Simulation summary

GGA-PBE gives LaGe2TaO8 [I-4m2] a unit cell volume (Z = 2) of 315.4 Å³.

GGA-PBEsol predicts that CdMg3Se3Te [R3m] has a unit cell volume (hexagonal axes) of 677.7 Å³, a number of formula units Z of 3 and a volume per atom of 28.24 Å³.

DFT-LDA predicts that Ni [I4/mmm] has a unit cell volume (2 atoms) of 20.25 Å³.

RPBE predicts that chalcopyrite ZnSnAs2 has a unit cell volume of 434.4 Å³, a number of atoms in the cell of 16 and a volume per atom of 27.15 Å³.

r2SCAN+rVV10 predicts that Hf6IrMo11O48 [Cm] has a unit cell volume (Z = 2) of 1983 Å³.

GGA-PBEsol predicts that MnFe [Pnma] has a unit cell volume of 80.32 Å³, a number of atoms in the cell of 8 and a volume per atom of 10.04 Å³.

GGA-PBEsol gives Ca2ZnGa [Fm-3m] a unit cell volume of 376.7 Å³, a number of atoms in the cell of 16 and a volume per atom of 23.55 Å³.

r2SCAN meta-GGA predicts that LaFeH7 [R3m] has a unit cell volume (hexagonal axes, Z = 3) of 208.2 Å³.

CHGNet 0.3.0 (machine-learned potential) predicts that alpha-MoSi2 has a unit cell volume of 81.54 Å³ and a number of atoms in the cell of 6.

SevenNet-0 (machine-learned potential) predicts that high-temperature clinoenstatite (MgSiO3) has a unit cell volume of 446.8 Å³, a number of atoms in the cell of 40 and a volume per atom of 11.17 Å³.

GGA-PBE gives YSc2F9 [Cmmm] a unit cell volume (24 atoms) of 436.2 Å³ and a volume per atom of 18.18 Å³.

PET-OMat-S (machine-learned potential) gives InSnSb [I4mm] a unit cell volume (6 atoms) of 171.3 Å³.